First-principles data

We ran r²SCAN on CaYMgAl (space group P4mm) and found that its L* (CIELAB colour) is 79, its CIE 1976 a* coordinate is 1, its b* (CIELAB color) is 1 and its C* is 1.
We ran r²SCAN on ScZr2Zn (space group Cm) and found that its L* (CIELAB colour) is 80, its CIE 1976 a* coordinate is 0.00, its b* (CIELAB color) is 1 and its C* is 1.